crystal & space group & case & method & remark & result \\
\hline
AgCuCdSnSe₄ & I-4 & Sb on the Sn site (Sb(Sn)) & r2SCAN+rVV10 with HSE06 band edges & - & emission width at 300 K (hole capture at charge 0) 0.20 eV \\
Mg₃ZnO₄ & Pmmm & Zn vacancy (V(Zn)) & r2SCAN with HSE06 band edges & further charges may be stable & emission width at 300 K (electron capture at charge -1) 0.62 eV \\
zinc-blende GeSi & F-43m & Cd on Ge's site & r2SCAN with HSE06 band edges & - & emission width at 300 K (electron capture at charge 0) 0.22 eV \\
lithiowodginite (LiTa₃O₈) & - & O vacancy (V(O)), 8f site, fractional coordinates 0.15, 0.05, 0.06 & DD-RSH-CAM & further charges may be stable & emission width at 300 K (hole capture at charge +1) 0.80 eV \\
Sr₅Ti₂N₆ & C2/c & S on the N site (S(N)), 8f site, fractional coordinates 0.21, 0.1, 0.43 & r2SCAN with HSE06 band edges & further charges may be stable & emission width at 300 K (hole capture at charge 0) 0.45 eV \\
CdZn3S4 & P-43m & S on Zn's site & r2SCAN with HSE06 band edges & - & emission width at 300 K (hole capture at charge -1) 0.59 eV \\
Cu₂CdGeTeSe₃ & Cm & Sb on the Ge site (Sb(Ge)) & r2SCAN+rVV10 with HSE06 band edges & - & emission width at 300 K (hole capture at charge 0) 0.23 eV \\
yttrium scandate (YScO₃) & Ibca & Y vacancy (V(Y)), 8d site (0.25, 0.03, 0) & r2SCAN with HSE06 band edges & further charges may be stable & emission width at 300 K (electron capture at charge -2) 0.68 eV \\
Sr2NbN3 & C2/c & C on N's site, site 4e at 0 0.59 0.25 & r2SCAN with HSE06 band edges & - & emission width at 300 K (electron capture at charge 0) 0.39 eV \\
kesterite CZGS & I-4 & Ge-on-Zn antisite defect (Ge(Zn)) & r2SCAN with HSE06 band edges & further charges may be stable & emission width at 300 K (electron capture at charge +1) 0.32 eV \\
NaRhZrO₄ & Imma & Na vacancy (V(Na)) & r2SCAN with HSE06 band edges & further charges may be stable & emission width at 300 K (electron capture at charge 0) 0.48 eV \\
Sr₂Zr₃O₈ & C2/m & Sr-on-Zr antisite defect (Sr(Zr)), 4h site at (0, 0.26, 0.5) & r2SCAN with HSE06 band edges & - & emission width at 300 K (electron capture at charge -1) 0.69 eV \\
potassium hexafluoroarsenate (KAsF₆) & R-3m & F vacancy (V(F)) & r2SCAN with HSE06 band edges & - & emission width at 300 K (hole capture at charge 0) 0.92 eV \\
Si₂(CN₂)N₂ & Aea2 & Ga on the C site (Ga(C)) & HSE06 & - & emission width at 300 K (electron capture at charge 0) 0.64 eV \\
YWN₃ & P2₁/m & Y-on-W antisite defect (Y(W)) & r2SCAN with HSE06 band edges & further charges may be stable & emission width at 300 K (hole capture at charge -3) 0.37 eV \\
Hf₃O₃N₂ & Cm & C on the O site (C(O)), 2a site at (0.11, 0, 0.18) & r2SCAN with HSE06 band edges & further charges may be stable & emission width at 300 K (electron capture at charge +4) 0.56 eV \\
CdZn₄Se₄S & Imm2 & Zn vacancy (V(Zn)), Wyckoff position 4d (0, 0.2, 0.02) & r2SCAN with HSE06 band edges & further charges may be stable & emission width at 300 K (electron capture at charge -1) 0.33 eV \\
rhombohedral B4C & R-3m & N on C's site, site 6c at 0 0 0.11 & r2SCAN with HSE06 band edges & - & emission width at 300 K (hole capture at charge 0) 0.42 eV \\
Mg2TeSe & I-42d & Te vacancy & r2SCAN+rVV10 with HSE06 band edges & further charges may be stable & emission width at 300 K (hole capture at charge 0) 0.56 eV \\
barium nitride hydride (Ba₂NH) & R-3m & Si on the N site (Si(N)) & r2SCAN with HSE06 band edges & - & emission width at 300 K (hole capture at charge -1) 0.39 eV \\
AgAlSiSe₄ & I-4 & Se-on-Al antisite defect (Se(Al)) & r2SCAN+rVV10 with HSE06 band edges & further charges may be stable & emission width at 300 K (electron capture at charge 0) 0.34 eV \\
ZnIn2Se2S2 & P1 & Mg on In's site, site 1a at 0.5 0.49 0.0 & r2SCAN+rVV10 with HSE06 band edges & further charges may be stable & emission width at 300 K (electron capture at charge 0) 0.38 eV \\
InAlN2 & Pna21 & N vacancy, site 4a at 0.1 0.15 0.41 & r2SCAN with HSE06 band edges & - & emission width at 300 K (electron capture at charge +2) 0.51 eV \\
epsilon-gallium(II) selenide & - & Ga vacancy (V(Ga)), Wyckoff position 2g (0, 0, 0.08) & r2SCAN+rVV10 with HSE06 band edges & further charges may be stable & emission width at 300 K (hole capture at charge -2) 0.31 eV \\
CaSc₂TiO₆ & R3 & Zr on the Sc site (Zr(Sc)), 3a site at (0, 0, 0.22) & r2SCAN with HSE06 band edges & further charges may be stable & emission width at 300 K (hole capture at charge 0) 0.67 eV \\
Mg₆SnO₈ & Fm-3m & Al on the Sn site (Al(Sn)) & r2SCAN with HSE06 band edges & further charges may be stable; The perfect crystal gains by a distortion that a defect or a carrier set off in another calculation, so it is probably unstable at 0 K, and these numbers are for the undistorted form & emission width at 300 K (electron capture at charge 0) 0.80 eV \\
MgNb2O6 & Pbcn & W on Nb's site & HSE06 & further charges may be stable & emission width at 300 K (hole capture at charge 0) 0.76 eV \\
Ba₅SrO₆ & C2/m & O vacancy (V(O)), Wyckoff position 8j (0.24, 0.34, 0.74) & r2SCAN with HSE06 band edges & further charges may be stable & emission width at 300 K (hole capture at charge +1) 0.49 eV \\
Ga₂TeSe₂ & I4₁md & Te-on-Se antisite defect (Te(Se)) & r2SCAN+rVV10 with HSE06 band edges & - & emission width at 300 K (hole capture at charge -2) 0.36 eV \\
MgCdSi₂P₄ & I-4 & As on the Si site (As(Si)), Wyckoff position 2d (0, 0.5, 0.75) & r2SCAN with HSE06 band edges & - & emission width at 300 K (hole capture at charge 0) 0.27 eV \\
BaZn2(PO4)2 & P21/c & interstitial Zn & r2SCAN with HSE06 band edges & further charges may be stable & emission width at 300 K (hole capture at charge 0) 0.74 eV \\
BaSbO2Cl & Cmcm & O vacancy & r2SCAN with HSE06 band edges & further charges may be stable & emission width at 300 K (electron capture at charge +2) 0.64 eV \\